First-principles data

Calculations on TaY₃O₇ (P1̄, triclinic) with r²SCAN yield a wavenumber ν̃ of the most intense IR line of 335 cm^-1, an absolute infrared intensity of the most intense band of 1094 km/mol, a sum of infrared (IR) band intensities of 12301 km/mol and a highest longitudinal-optic (LO) polar mode frequency of 764 cm^-1. Calculations on shcherbinaite (V₂O₅) with r2SCAN+rVV10 and r2SCAN yield a wavenumber ν̃ of the most intense IR line of 500 cm^-1, an absolute infrared intensity of the most intense band of 4129 km/mol, a sum of infrared (IR) band intensities of 12111 km/mol and a highest longitudinal-optic (LO) polar mode frequency of 1104 cm^-1.